## InO7ScSi2 [Imma, No. 74]
PBEsol results
unit-cell volume: 412.6 Å³
number of atoms in the cell: 44

## Ag2ZnGa [I-4m2]
r2SCAN results
volume of the conventional unit cell: 129.8 Å³
number of formula units Z: 2
volume per atom: 16.23 Å³

## Fe4Co3Ni [P4/mmm]
MACE-MPA-0 (machine-learned potential) results
conventional cell volume (Z = 1): 93.49 Å³

## Bi2SnZr3 [Cmcm, No. 63]
PET-OMAD-S (machine-learned potential) results
volume of the unit cell (24 atoms): 578.8 Å³

## O6Sr2TiZr [Fm-3m, No. 225]
SevenNet-l3i5 (machine-learned potential) results
cell volume V: 538.6 Å³
number of formula units Z: 4

## In4La2PtRh [Amm2, No. 38]
r2SCAN results
conventional cell volume: 376.6 Å³
number of atoms in the cell: 16

## Cs2F5OSb [I4mm, No. 107]
r2SCAN results
unit cell volume: 392.7 Å³
number of atoms in the cell: 18

## F6GaLiRb2 [Fm-3m, No. 225]
SevenNet-0 (machine-learned potential) results
cell volume V (Z = 4): 577.2 Å³

## Li2BaCaAs2 [P-3m1]
r2SCAN results
cell volume V: 141.7 Å³
number of atoms in the cell: 6
volume per atom: 23.62 Å³

## Ca3SSrTe3 [Amm2, No. 38]
r2SCAN+D3(BJ)-ATM results
cell volume: 491.9 Å³
number of formula units Z: 2
volume per atom: 30.75 Å³

## CsPt2Se3 [R-3m, No. 166]
r2SCAN+rVV10 results
cell volume (hexagonal axes, Z = 6): 1003 Å³
volume per atom: 27.87 Å³

## Ga3AlN3As [P3m1]
SCAN+rVV10 results
unit cell volume (8 atoms): 108.8 Å³

## Hf2N2O [P-3c1, No. 165]
r2SCAN results
unit cell volume (30 atoms): 376.8 Å³

## CdGeNa2Se4 [I-42m, No. 121]
PBEsol results
cell volume: 376.8 Å³
number of formula units Z: 2
volume per atom: 23.55 Å³

## Co2C [Pnnm]
HSE06 results
unit cell volume: 51.88 Å³
number of formula units Z: 2
volume per atom: 8.646 Å³

## In2O4W [P-3m1, No. 164]
r2SCAN+U results
unit cell volume (Z = 2): 270.6 Å³

## Ni2CuSn [Ama2]
MACE-MPA-0 (machine-learned potential) results
cell volume (Z = 4): 213.7 Å³

## L12-ordered CoNi3
r2SCAN results
unit cell volume (4 atoms): 42.60 Å³

## Sn3Ta2Ti3Zr [Amm2, No. 38]
HISS results
cell volume V (Z = 2): 344.3 Å³

## PtS2Zn [P2/m, No. 10]
r2SCAN+rVV10 results
volume of the unit cell: 1557 Å³
number of atoms in the cell: 80

## C3NbTa2 [Immm, No. 71]
PBEsol results
unit-cell volume: 131.8 Å³
number of atoms in the cell: 12

## AuSb2Te4 [R3m]
r2SCAN+rVV10 results
unit-cell volume (hexagonal axes): 625.2 Å³
number of formula units Z: 3
volume per atom: 29.77 Å³

## Hf2LuPt3Sn3 [I-4m2, No. 119]
PBE results
unit cell volume (Z = 2): 402.7 Å³

## GaNi2Y [P63/mmc, No. 194]
MACE-MPA-0 (machine-learned potential) results
unit cell volume (8 atoms): 133.5 Å³
volume per atom: 16.68 Å³